Simulation summary

Crystal; Space group; System; Theory; Result; experiment
Cu₃NbSe₂S₂; Cmm2; holes; r²SCAN + spin-orbit coupling; "Seebeck coefficient at 300 K (doping 1e+18 per cm³) 540 μV/K; Seebeck coefficient at 300 K (doping 1e+19 per cm³) 348 μV/K; Seebeck coefficient at 300 K (doping 1e+20 per cm³) 186 μV/K; Seebeck coefficient at 300 K (doping 1e+21 per cm³) 71 μV/K"; -
Sc₉In₃O₂; P-3m1; sulfur substitutional on oxygen, substitution level 1/4; GGA-PBEsol; substitution energy 2.91 eV; -
In8Ga3AlAs12; P1; -; HSE; volume 26.5 Å³/atom; -
potassium tetrachloroaurate; P2₁/c; -; r²SCAN+rVV10; "shear modulus 6.5 GPa; Young's modulus 17.2 GPa; Poisson ratio 0.32; density 3.88 g/cm³; hydrostatic bulk modulus 15.9 GPa; universal anisotropy index 0.84"; density = 3.75 g/cm³ (monoclinic)
Sc₂Pt₄GaAl; P-3m1; -; r²SCAN; "unscreened plasma energy of free electrons 4.73 eV; least unscreened plasma energy over polarisations 3.74 eV; lowest plasmon 12.85 eV; sunlight absorbed by an opaque piece 44 %; daylight through a 10 nm film 32 %; width of hyperbolic range 0.00 eV"; -
CaAl₂SiO₆; Cc; -; r²SCAN shifted to the HSE06 gap; "onset of direct absorption at 1 per μm 6.86 eV; theoretical onset above band gap 0.22 eV; onset of direct absorption at 10 per μm 7.77 eV; direct absorption at 589 nm 0.00 per μm; efficiency of an ideal solar cell 0.5 μm thick by direct absorption 0.0 %"; -
Ta2GaC MAX phase; P63/mmc; -1.2% uniaxial strain along [1-100]; GGA-PBEsol; lowest optical phonon at the zone centre (negative if imaginary) 62.90 cm⁻¹; -
Y₂MnS₄; Cmc2₁; -; r²SCAN shifted to the HSE06 gap; "refractive index at 589 nm (along a) 2.69; refractive index at 589 nm (along b) 2.66; refractive index at 589 nm (along c) 2.61"; -
inverse spinel magnesium indium oxide; Imma; electrons; HSE06 + spin-orbit coupling; "highest power factor over relaxation time (300 K) 2.1 ×10¹⁰ W/(m K² s); highest power factor over relaxation time (600 K) 5.8 ×10¹⁰ W/(m K² s); highest power factor over relaxation time (900 K) 10 ×10¹⁰ W/(m K² s)"; -
Zr2O(AsO4)2; C2/m; -; r²SCAN; isochoric specific heat at 298 K 0.493 J/(g K); -
Rh₂UO₆; P4₂/mnm; holes; HSE06 + spin-orbit coupling; "Seebeck coefficient at 300 K (doping 1e+18 per cm³) 693 μV/K; Seebeck coefficient at 300 K (doping 1e+19 per cm³) 495 μV/K; Seebeck coefficient at 300 K (doping 1e+20 per cm³) 300 μV/K; Seebeck coefficient at 300 K (doping 1e+21 per cm³) 128 μV/K"; -
gadolinium oxycarbonate; Cmcm; -; r²SCAN; "gap slope with pressure 20.7 meV/GPa; theoretical gap slope with log volume -2.74 eV; theoretical least direct gap slope with log volume -2.73 eV; log moment slope with log volume 0.02; hydrostatic bulk modulus 132 GPa"; -